PET-MAD-S 1.6 (machine-learned potential) gives YInF6 [R-3] (remark: without LO-TO splitting) an ω_max(Γ) of 595 1/cm.
GGA-PBEsol predicts that Ru3Ir8 [C2/m] has an average distance d_avg from Ru to the 12 nearest atoms of 2.694 Å.
vdW-DF3-opt1 gives RuCuZn2 [P4/mmm, tetragonal] a wavenumber of the lowest-lying optical phonon at the Brillouin zone centre (negative if imaginary) of 118.5 1/cm.
r²SCAN gives HgZn2Si3As6 (100) [Fdd2, orthorhombic] a γ_surf of 0.7 J/m2.
r2SCAN with HSE06 band edges gives the point defect C_P in BaSi7P10 [P1, triclinic] (site 1a at 0.35 0.43 0.25) a zero-phonon line energy E_ZPL for capture of an electron by the defect with charge 0 of 1.00 eV, a Franck–Condon relaxation energy on electron trapping by the 0 charge state of 0.19 eV, a mean phonon energy of the q → q − 1 electron-capture transition with q = 0 of 43 meV, a lower bound on the HR factor for electron capture at charge 0 of 4.6, a classical barrier for nonradiative electron capture in the 0 charge state of 0.82 eV and an emission peak energy for radiative electron capture in charge state 0 of 0.80 eV.
r2SCAN+rVV10 gives neptunium monotelluride (NpTe) [Pm-3m, cubic] a centroid of the occupied Te 5p PDOS (EF = 0) of -3.75 eV.
r²SCAN predicts that BaAgGa2 [R-3m, rhombohedral] has a Ga-site Vzz of 1.14 ×10²¹ V/m², a ηQ(Ga) of 0.00, a magnitude of e²qQ/h at the Ga site of 4.71 MHz and a highest-frequency Ga NQR line of 2.36 MHz.
r2SCAN+rVV10 gives Cu(111) in contact with Ti-ended Mn5Si3-structured Ti5Si3(10−11) a separation work of 3.20 J/m2, a metal–substrate work of adhesion Wa (not exceeding 2σ_metal) of 3.20 J/m2, a Young–Dupré contact angle of 44 deg and an interface spacing of 1.65 Å.
r2SCAN+rVV10 gives CeEuAgTe3 [Cmcm] a magnetic moment per atom of 1.3 μ_B/atom.
r²SCAN gives Y3RuIn2 [Cmmm, orthorhombic] an unscreened plasma frequency of 2.88 eV, a root-mean-square Fermi velocity of 4.24 ×10⁵ m/s, a ρλ of 26.7 ×10⁻¹⁶ Ω m², a min. plasma freq. of 2.68 eV, a maximum plasma energy ħω_p of 3.20 eV and a ρλ along the most favorable axis of 21.3 ×10⁻¹⁶ Ω m².
r2SCAN with HSE06's shift gives amorphous 52La2O3·48Nb2O5 (remark: a learned potential made the glass) a calculated Tauc gap of 4.628 eV and a n(633 nm) of 2.088.
r2SCAN+U shifted to the HSE06 gap predicts that Ba2CoNpO6 [Fm-3m, cubic] has a n(0) of 2.23, an electronic part of the relative permittivity (εel) of 4.96, a refractive index n (λ = 589 nm) of 2.33, an Abbe's number of 15, a direct absorption edge (α = 1 μm⁻¹) of 3.40 eV and a calculated absorption onset relative to the band gap of 0.33 eV.
HSE06 gives InGa2Cl7 (001) [Pna2_1, orthorhombic] (outermost layer Cl, subsurface Cl, from the bulk band edges) a surface IP of 7.9 eV.
r²SCAN predicts that SrLaPd2 [Amm2, orthorhombic] has an E_form of -0.7 eV atom⁻¹.
r2SCAN with HSE06 band edges predicts that interstitial H in Mg4Nb2O9 [P-3c1] (in the growth that favours it most) has a charge-state +1 formation energy (EF at the VB maximum) of -2.08 eV, a charge-state 0 formation energy (EF at the VB maximum) of 2.38 eV and a charge-state -1 formation energy (EF at the VB maximum) of 5.55 eV.
r2SCAN+rVV10 shifted to the HSE06 gap gives Cs2PbAt2Cl2 [I4/mmm, tetragonal] a no(589 nm) of 2.02 and a refractive index for 589 nm light polarised parallel to the c-axis of 2.29.
r²SCAN predicts that aluminium molybdate (Al2Mo3O12) [P2_1/c, monoclinic] has a static k value of 7.
r2SCAN+U predicts that Mn3CrO8 [P6_3mc, hexagonal] (at 600 K) has a cubic-to-harmonic force ratio in percent at classical thermal displacements of 18, a four-phonon scattering as a percentage of all scattering of heat-carrying phonons of 4 and a percentage of lattice thermal conductivity from wave-like tunnelling of 7.
r2SCAN+rVV10 predicts that C12H12Cl2N2Pt [C2/c] has a convex hull distance ΔE_hull of 192 meV atom⁻¹, an atomisation energy per atom of 4.93 eV atom⁻¹, a ρ_calc of 2.50 g/cm³ and a formation enthalpy with spin-orbit coupling of -0.143 eV atom⁻¹.
r²SCAN gives La3Al2Sn4 [C2/m, monoclinic] a cell volume per atom of 28 Å³/atom.
r²SCAN gives Ti2Rh2Sn [P4/mbm, tetragonal] a Ti 3d projected DOS at the Fermi level (states/eV per Ti atom) of 0.33, a Rh 4d projected DOS at the Fermi level (states/eV per Rh atom) of 0.12, a Sn 5s projected DOS at the Fermi level (states/eV per Sn atom) of 0.031 and a Sn 5p projected DOS at the Fermi level (states/eV per Sn atom) of 0.097.
r²SCAN predicts that MnFe2Co3 [P4/mmm] has a bulk elastic modulus of 206 GPa.
r²SCAN gives LaIr2 (111) [Fd-3m, cubic] (outermost layer Ir, subsurface La) a work function Φ of 3.1 eV.
r2SCAN+rVV10 gives NbMoTe4 [P-6m2, hexagonal] a cell volume per atom of 27 Å³/atom.